First-principles data

Crystal & Space group & Functional & Result \\
\hline
C₈H₇CoN₃O₂S₂ & No. 2 & r2SCAN+rVV10 & C11 23.3 GPa; C12 14.3 GPa; C13 11.7 GPa; C22 43.5 GPa; C23 8.3 GPa; C33 25.9 GPa \\
Ga₆Cu₆Ca & No. 71 & DFT (r2SCAN) & C44 51.0 GPa; C55 66.7 GPa; C66 62.1 GPa \\
LaAgZn11 & C2/m & DFT (r2SCAN) & C44 76.3 GPa; C55 49.4 GPa; C66 45.8 GPa; C15 1.0 GPa; C25 -0.1 GPa; C35 1.8 GPa \\
Pt₅Pd₅Fe₂ & No. 12 & DFT (r2SCAN) & C44 105 GPa; C55 103 GPa; C66 109 GPa; C15 -1.7 GPa; C25 2.3 GPa; C35 -0.4 GPa \\
CaSr₂Ba₃S₆ & No. 12 & r2SCAN+rVV10 & C11 88.2 GPa; C12 27.5 GPa; C13 35.9 GPa; C22 88.1 GPa; C23 35.9 GPa; C33 84.4 GPa \\
C₁₃H₁₁CoNO₆ & No. 2 & r2SCAN+rVV10 & C45 0.7 GPa; C46 3.1 GPa; C56 -6.8 GPa \\
Ga₃Ir₂Sc₃ & No. 189 & DFT (r2SCAN) & C11 157 GPa; C12 95.8 GPa; C13 100 GPa; C33 99.7 GPa; C44 72.8 GPa \\
BaAg2HfSe4 & I222 & r2SCAN+rVV10 and r2SCAN & C44 9.9 GPa; C55 6.2 GPa; C66 17.4 GPa \\
BiIn₂Mg₂ & No. 2 & r2SCAN+rVV10 & C11 68.7 GPa; C12 39.1 GPa; C13 36.5 GPa; C22 55.8 GPa; C23 46.2 GPa; C33 46.9 GPa \\
PdLa₄S₇ & No. 12 & DFT (r2SCAN) & C11 101 GPa; C12 39.1 GPa; C13 40.7 GPa; C22 136 GPa; C23 67.3 GPa; C33 92.7 GPa \\
SrGe₂P₂ & No. 105 & DFT (r2SCAN) & C11 132 GPa; C12 14.1 GPa; C13 26.7 GPa; C33 106 GPa; C44 26.5 GPa; C66 16.3 GPa \\
Zr2Ag3In3 & Pmmm & DFT (r2SCAN) & C11 132 GPa; C12 72.4 GPa; C13 91.8 GPa; C22 116 GPa; C23 93.9 GPa; C33 114 GPa \\
BiNO₆Se & No. 15 & r2SCAN+rVV10 & C46 -3.0 GPa \\
AuAgY₂ & No. 123 & DFT (r2SCAN) & C11 123 GPa; C12 63.0 GPa; C13 63.1 GPa; C33 120 GPa; C44 34.6 GPa; C66 34.2 GPa \\
gadolinium titanate & No. 12 & DFT (r2SCAN) & C44 43.3 GPa; C55 50.1 GPa; C66 37.6 GPa; C15 1.0 GPa; C25 30.6 GPa; C35 4.1 GPa \\
YCa₃Sb₂ & No. 71 & r2SCAN+rVV10 & C11 78.8 GPa; C12 21.7 GPa; C13 23.9 GPa; C22 72.2 GPa; C23 20.9 GPa; C33 113 GPa \\
Ga₂RhNiY & No. 129 & DFT (r2SCAN) & C11 193 GPa; C12 80.0 GPa; C13 111 GPa; C33 171 GPa; C44 40.6 GPa; C66 46.3 GPa \\
Zn₄AgMn & No. 123 & DFT (r2SCAN) & C11 147 GPa; C12 65.1 GPa; C13 91.6 GPa; C33 111 GPa; C44 65.3 GPa; C66 45.9 GPa \\
Pd3In2S2 & R-3m & DFT (r2SCAN) & C11 107 GPa; C12 63.8 GPa; C13 57.2 GPa; C33 138 GPa; C44 30.7 GPa; C14 -8.9 GPa \\
chromium(III) phosphide & No. 187 & DFT (r2SCAN) & C11 329 GPa; C12 108 GPa; C13 147 GPa; C33 471 GPa; C44 188 GPa \\
K-dawsonite (potassium aluminum hydroxycarbonate) & - & DFT (r2SCAN) & C11 47.2 GPa; C12 48.1 GPa; C13 11.9 GPa; C22 109 GPa; C23 22.3 GPa; C33 181 GPa \\
SbBO₃ & No. 14 & r2SCAN+rVV10 & C44 57.6 GPa; C55 31.2 GPa; C66 22.7 GPa; C15 -11.2 GPa; C25 -6.2 GPa; C35 -8.2 GPa \\
C₁₂H₁₈NiO₄ & No. 2 & r2SCAN+rVV10 & C11 22.0 GPa; C12 9.3 GPa; C13 18.0 GPa; C22 21.9 GPa; C23 5.8 GPa; C33 20.9 GPa \\
YMg2Sn2 & P4/mmm & DFT (r2SCAN) & C11 95.6 GPa; C12 29.3 GPa; C13 38.3 GPa; C33 104 GPa; C44 7.1 GPa; C66 30.5 GPa \\
GaBa₅I₅ & No. 12 & r2SCAN+rVV10 & C46 1.0 GPa \\
AgRhLa₂ & No. 11 & DFT (r2SCAN) & C11 59.8 GPa; C12 56.2 GPa; C13 38.4 GPa; C22 69.7 GPa; C23 56.0 GPa; C33 68.9 GPa \\
Sn₃Pt₂NiSc₃ & No. 189 & DFT (r2SCAN) & C11 223 GPa; C12 88.3 GPa; C13 92.5 GPa; C33 160 GPa; C44 74.9 GPa \\
BiInO4 & Cmmm & DFT (r2SCAN) & C44 58.0 GPa; C55 77.0 GPa; C66 22.6 GPa \\
ordered Hf₀.₅Ti₀.₅TaB₂ & No. 25 & DFT (r2SCAN) & C44 215 GPa; C55 200 GPa; C66 251 GPa \\
HfSc₃Y & No. 2 & DFT (r2SCAN) & C11 107 GPa; C12 33.3 GPa; C13 40.3 GPa; C22 103 GPa; C23 35.0 GPa; C33 109 GPa \\
SrCoN3 & C2/m & DFT (r2SCAN) & C44 9.6 GPa; C55 8.7 GPa; C66 8.0 GPa; C15 3.2 GPa; C25 -0.9 GPa; C35 0.3 GPa \\
BiZnPt & No. 216 & DFT (r2SCAN) & C11 135 GPa; C12 90.6 GPa; C44 23.5 GPa \\